First-principles data

r2SCAN+rVV10 predicts that Ta2Cu (I4/mcm) has a bulk modulus of 218 GPa.
r²SCAN predicts that GdCu2Si2 (I4/mmm) has a bulk modulus of 123 GPa.
HSE06 gives orthorhombic LaZn$_4$In (Cmmm) a bulk modulus of 69 GPa.
r²SCAN gives tetragonal VW$_2$ (I4/mmm) a bulk modulus of 280 GPa.
r²SCAN gives tetragonal NaTa$_{12}$Nb$_4$W$_5$Se$_2$ (P4/mmm) a bulk modulus of 159 GPa.
r²SCAN predicts that rhombohedral Sr$_2$Pt$_3$Cu (R$\bar{3}$m) has a bulk modulus of 113 GPa.
r²SCAN gives monoclinic Y$_4$Co$_2$Zn$_3$ (P2/m) a bulk modulus of 65 GPa.
r2SCAN+rVV10 gives monoclinic C$_{16}$H$_{12}$FeN$_6$S$_4$ (P2$_1$/c) a bulk modulus of 14 GPa.
r²SCAN predicts that hexagonal LaPdPtIn (P6$_3$mc) has a bulk modulus of 99 GPa.
PET-MAD-S 1.6 (machine-learned potential) predicts that tetragonal MgIn$_2$GeN$_4$ (I$\bar{4}$) has a bulk modulus of 145 GPa.
r²SCAN gives tetragonal BaAg$_2$Sn$_2$ (I4/mmm) a bulk modulus of 52 GPa.
r²SCAN predicts that tetragonal VPd$_4$Al (P4/mmm) has a bulk modulus of 169 GPa.
r²SCAN predicts that Y3Ag3Al8 (Immm) has a bulk modulus of 89 GPa.
r2SCAN+rVV10 gives C5H11Cl2O3V (P-1) a bulk modulus of 14 GPa.
r2SCAN+rVV10 gives tetragonal Fr$_2$YbBr$_4$ (I4/mmm) a bulk modulus of 19 GPa.
r²SCAN predicts that trigonal ZnBe$_2$Se$_3$ (P3m1) has a bulk modulus of 74 GPa.
r²SCAN predicts that monoclinic LaGeS$_3$ (P2$_1$/c) has a bulk modulus of 48 GPa.
GGA-PBEsol gives hexagonal Ti$_{16}$Ga$_7$C$_8$Cl (P$\bar{6}$m2) a bulk modulus of 147 GPa.
r²SCAN gives tetragonal MgRhIn$_4$ (I4/mcm) a bulk modulus of 71 GPa.
r2SCAN+rVV10 predicts that monoclinic NaAsTe$_2$ (C2/c) has a bulk modulus of 21 GPa.
r²SCAN predicts that orthorhombic ZrNiRhCu (Pmmm) has a bulk modulus of 186 GPa.
r²SCAN gives hexagonal PdTl (P6$_3$/mmc) a bulk modulus of 86 GPa.
r2SCAN+rVV10 predicts that monoclinic Au$_3$Sn$_2$Bi$_2$ (C2/m) has a bulk modulus of 70 GPa.
r²SCAN gives Ca4TiSnGe4F30 (R-3, No. 148) a bulk modulus of 11 GPa.